DFT results

[DFT-r2SCAN] TaNb2Mo3 [P4/mmm]: unit cell volume = 99.95 Å³, number of atoms in the cell = 6, volume per atom = 16.66 Å³
[rev-vdW-DF2] ordered Hf0.75Zr0.25Se2 [R-3m]: conventional cell volume (hexagonal axes) = 924.9 Å³, number of atoms in the cell = 36
[DFT-PBEsol] AlIn2AuO6 [P-1]: cell volume V (10 atoms) = 112.7 Å³
[r2SCAN+U] K4Ni3F12 [I41/amd]: volume of the conventional unit cell (Z = 4) = 1031 Å³
[r2SCAN+rVV10] (H3O)(HF)3F [P-1]: unit-cell volume = 177.1 Å³, number of atoms in the cell = 22
[DFT-r2SCAN] LiLaSn3Te5 [R3m]: unit cell volume (hexagonal axes) = 987.3 Å³, number of formula units Z = 3
[DFT-r2SCAN] Ca8Mg7Ge9O32 [P1]: unit-cell volume (Z = 1) = 727.4 Å³, volume per atom = 12.99 Å³
[DFT-PBEsol] RuCoNi3Ag3 [P1]: cell volume = 105.3 Å³, number of atoms in the cell = 8, volume per atom = 13.17 Å³
[DFT-r2SCAN] ScTe5 [P21/c]: volume of the unit cell = 926.4 Å³, number of formula units Z = 4, volume per atom = 38.60 Å³
[DFT (LDA)] V4CrFe [P4/mmm]: cell volume (6 atoms) = 70.02 Å³, volume per atom = 11.67 Å³
[MACE-MPA-0 (machine-learned potential)] antiperovskite Ni3GaC: unit cell volume (Z = 1) = 53.97 Å³
[DFT (LDA)] H6O2ICl [R3m] (remark: doubtful: it relaxed to a cell whose proportions differ from the given one's by over 8%): unit cell volume (hexagonal axes) = 371.3 Å³, number of formula units Z = 3, volume per atom = 12.38 Å³
[DFT-r2SCAN] Ir2Cu3 [R-3m]: unit cell volume (hexagonal axes) = 386.1 Å³, number of formula units Z = 6
[DFT-PBEsol] macedonite (PbTiO3): unit cell volume = 62.92 Å³, number of atoms in the cell = 5, volume per atom = 12.58 Å³
[DFT-HSE06] elpasolite Rb2KGaF6 [Fm-3m]: cell volume = 698.8 Å³, number of formula units Z = 4, volume per atom = 17.47 Å³
[DFT-r2SCAN] Ag3BiGa2Se6 [I-4]: cell volume = 1302 Å³, number of atoms in the cell = 48
[PET-OMAD-S (machine-learned potential)] Ba2CaLaTe4 [P2/m]: cell volume (Z = 1) = 291.1 Å³, volume per atom = 36.39 Å³
[DFT-PBEsol] ZnPbSSe [P3m1]: conventional cell volume (Z = 1) = 109.9 Å³, volume per atom = 27.48 Å³
[DFT-r2SCAN] Cd2(CN2)F2 [P2/m]: unit-cell volume (14 atoms) = 196.4 Å³, volume per atom = 14.03 Å³
[r2SCAN-L] Sc6O [P-31m]: volume of the conventional unit cell = 145.2 Å³, number of formula units Z = 1, volume per atom = 20.74 Å³
[SOGGA11] Fe2CrMn [Fm-3m]: unit cell volume (16 atoms) = 190.3 Å³
[r2SCAN+rVV10] Zr2SnO5 [P21/m]: unit cell volume (32 atoms) = 462.7 Å³
[DFT-PBEsol] GaBPSb [P3m1]: unit cell volume = 75.72 Å³, number of atoms in the cell = 4
[DFT-r2SCAN] Cu3OCl2 [Imm2]: unit cell volume = 195.7 Å³, number of formula units Z = 2